First-principles data

Compound  Symmetry  Case  Theory  Result
AlCdCuTe$_3$  No. 8  -  AMSET without the carriers' screening of phonons (r²SCAN's bands fitted to HSE06's, with spin-orbit coupling)  ratio of POP to total scattering rate for electrons in the pristine crystal at T = 300 K 95 %; ratio of the maximum n-type power factor along the best axis to the worst-axis power factor at the same carrier concentration (AMSET, 300 K) 2.5; AMSET power factor at 300 K and optimal electron doping along the most favourable axis 6.1 μW/(cm K²); n-type electrical conductivity from AMSET at a carrier density of 10¹⁹ cm⁻³ and T = 300 K 407 S/cm; electron mobility at n = 10¹⁹ cm⁻³ and 300 K (AMSET) 254 cm2/V·s
CuK$_3$S$_2$  No. 167  at 300 K  r²SCAN+rVV10  wavenumber below which modes carry 50% of the heat in a polycrystal with 100 nm grains 44 1/cm; wavenumber below which modes carry 90% of the heat in a polycrystal with 100 nm grains 105 1/cm
Cr$_{22}$WC$_6$  No. 225  -  DFT-r2SCAN  Fermi-level DOS including spin-orbit effects 0.59 per eV per atom; cohesive energy per atom with spin-orbit coupling (SOC) 4.36 eV atom⁻¹
Zn$_2$HgK$_2$SiTe$_6$  No. 15  (001) face  DFT-r2SCAN  surface IP 4.71 eV